First-principles data

| compound | symmetry | case | functional | remark | result | experimental value |
|---|---|---|---|---|---|---|
| Y2Mn2AsPO2 | P4mm | - | r2SCAN | - | V/N 16.7 Å³/atom | - |
| YBiO2Cl2 | P2_1/m | - | r2SCAN+D4 | - | net spin moment 0.00 μB per atom | - |
| Sn2SeI2 | R-3m | - | HSE06 | - | computed E_gap 1.11 eV | - |
| Hf4H3 | R-3m | - | r2SCAN | - | r.m.s. velocity on the Fermi surface 4.19 10⁵ m/s; intermediate-to-minimum plasma frequency ratio 5.9 | - |
| TlScO2 | R-3m | - | r2SCAN+rVV10 | - | V/N 14.4 Å³/atom | - |
| Ir3ZnB2 | P4_2/mmc | - | r2SCAN | - | ρ 15.60 g/cc; ΔE vs. competing phases 9 meV atom⁻¹; atomisation energy per atom 6.14 eV atom⁻¹; DOS at EF 0.31 per eV per atom | - |
| NaHg2ScO4 | P2/m | - | r2SCAN | - | large-polaron mass m_pol (electrons) 0.706 m_0; Fröhlich coupling constant for electrons 1.60; binding energy of the large electron polaron 95.7 meV; hole Fröhlich coupling constant α 2.66; large hole polaron binding energy 162.5 meV | - |
| InB2N2P | I-4m2 | - | r2SCAN+rVV10 | - | V/N 10.8 Å³/atom | - |
| Ni2FeSbO6 | R3 | - | r2SCAN+U | - | ρ 6.19 g/cc | - |
| zinc-blende ZnSe | - | biaxial ε∥ = -0.8%, (001) plane | SevenNet-0 (machine-learned potential) | - | energy difference ΔE with respect to the unstrained lattice 0.572 meV atom⁻¹; average of the two in-plane principal stresses (tension taken as positive) -0.487 GPa | - |
| Cr2WO6 | P312 | - | r2SCAN+U | - | ρ 6.90 g/cc | Cr2WO6 (P42/mnm): density = 6680 kg/m³ |
| BaCaNCl | R3m | - | HSE06 | - | computed direct band gap 2.73 eV | - |
| AuIn2Sn | P-6m2 | - | PBE | doubtful | avg. Fermi velocity vF 9.825 10⁵ m/s | - |
| ZrSn2S6 | C2/m | - | r2SCAN | - | ρ 3.93 g/cc; ΔE vs. competing phases 43 meV atom⁻¹; atomisation energy per atom 4.21 eV atom⁻¹ | - |
| Tl2PaUO6 | Fm-3m | - | r2SCAN+U | - | K0 148 GPa | - |
| TlVF6 | R-3 | - | HSE06 | - | computed direct band gap 3.08 eV | - |